DFT results

We ran r²SCAN on Rh4Si3P (Pm) and found that its convex hull distance ΔE_hull is 0.0 meV atom⁻¹, its E_coh per atom is 5.74 eV per atom, its N(EF) is 0.17 per eV per atom, its Sommerfeld parameter γ from the bare DOS at EF is 3.12 mJ/(mol K²) and its ρ is 7.91 g/cm³.

We ran PBEsol+DMFT on Co2Cu2Mo3Ni8W (I4/mmm) and found that its coefficient of the T-linear term in the electronic heat capacity is 109.81 mJ/(mol K²).